| Compound | Symmetry | Case | Functional | Remark | Result |
|---|---|---|---|---|---|
| a-O₄₅.₄₅Hf₁₈.₁₈Si₁₈.₁₈N₁₈.₁₈ | - | Cᵢ, ⟨…⟩ over sites | HSE06 | this method failed its lab check in oxides; a learned potential made the glass | (3+/2+) level relative to the valence band maximum 0.47 eV; (3+/2+) level's depth below the conduction band minimum 3.92 eV; (2+/+) level relative to the valence band maximum 2.45 eV; (2+/+) level's depth below the conduction band minimum 1.93 eV; (+/0) level relative to the valence band maximum 2.09 eV; (+/0) level's depth below the conduction band minimum 2.29 eV |
| lead molybdenum fluoride (PbMoF₆) | R3̄ | - | SevenNet-0 (machine-learned potential) | - | cell volume per atom 19.3 Å³/atom |